Computed values

Q: What does DFT-r2SCAN give for rhombohedral Na₇Nb₈O₂₄ in #146 (remark: the magnetic order is undecided)?
A: The total magnetic moment is 0.98 μB/formula unit.

Task: estimate the revPBE+D3 result for Li2EuGeS4 in I-42m (remark: in its own antiferromagnetic order).
Answer: total magnetic moment 0.00 μB/formula unit

Task: estimate the r²SCAN+rVV10 result for tetragonal BaSb₂Te₄ in #123.
Answer: total magnetic moment 0.00 μB/formula unit

Task: estimate the DFT-r2SCAN result for orthorhombic Sr₂GeO₃ in #61.
Answer: total magnetic moment 0.00 μB/formula unit

Q: What does r²SCAN+rVV10 give for monoclinic Pb₇Bi₄Se₁₃ in #12?
A: The total magnetic moment is 0.00 μB/formula unit.

Task: estimate the DFT-r2SCAN result for orthorhombic DyCoSi in #62 (remark: 4f moments left out).
Answer: total magnetic moment 0.00 μB/formula unit

Q: What does r²SCAN+rVV10 give for tetragonal SrTiO3 in I4/mcm?
A: The total magnetic moment is 0.00 μB/formula unit.

Task: estimate the LAK result for Pb2SbVO6 in Pmm2 (remark: another spin order may be lower).
Answer: total magnetic moment 1.00 μB/formula unit

Q: What does DFT (LDA) give for tetragonal ScTaFeCo in #99 (remark: other calculations of this phase find no net moment)?
A: The total magnetic moment is 0.64 μB/formula unit.

Task: estimate the r²SCAN+D3 result for hexagonal Hf₄Te₅ in #194 (remark: the magnetic order is undecided).
Answer: total magnetic moment 1.19 μB/formula unit

Task: estimate the HSE06+D3 result for orthorhombic Sc₂TeSe₂ in #71.
Answer: total magnetic moment 0.00 μB/formula unit

Q: What does r²SCAN+rVV10 give for monoclinic Ta₃Te₄Se₂ in #12?
A: The total magnetic moment is 0.00 μB/formula unit.

Q: What does DFT-r2SCAN give for LiPtSn in F-43m?
A: The total magnetic moment is 0.00 μB/formula unit.

Q: What does DFT-r2SCAN give for Hf2V3Ga in P63/mmc (remark: the magnetic order is undecided)?
A: The total magnetic moment is 0.82 μB/formula unit.

Q: What does DFT-HSE06 give for Zn2In2RhVO9 in C2/m?
A: The total magnetic moment is 0.00 μB/formula unit.

Q: What does r²SCAN+rVV10 give for orthorhombic Rb₂BaSnTe₄ in #18?
A: The total magnetic moment is 0.00 μB/formula unit.

Q: What does DFT-r2SCAN give for orthorhombic NaGd₄S₅ in #71?
A: The total magnetic moment is 0.00 μB/formula unit.

Task: estimate the DFT-PBEsol result for cubic HfZn in #221.
Answer: total magnetic moment 0.00 μB/formula unit

Q: What does DFT-r2SCAN give for trigonal Y₂Zr₄C₃N₃ in #164?
A: The total magnetic moment is 0.00 μB/formula unit.

Q: What does r²SCAN+U give for monoclinic Ni₁₈Rh₂O₂₁ in #12?
A: The total magnetic moment is 0.00 μB/formula unit.

Q: What does LAK give for hexagonal LiBeP in #186?
A: The total magnetic moment is 0.00 μB/formula unit.

Q: What does DFT-r2SCAN give for Ni2AlFe in P4/mmm (remark: another spin order may be lower)?
A: The total magnetic moment is 3.90 μB/formula unit.

Q: What does r²SCAN+U give for monoclinic Bi₁₆MgNi₇O₄₈ in #12 (remark: the magnetic order is undecided)?
A: The total magnetic moment is 1.99 μB/formula unit.

Q: What does r²SCAN+U+rVV10 give for CsCaCo2Cl8 in P-1?
A: The total magnetic moment is 0.00 μB/formula unit.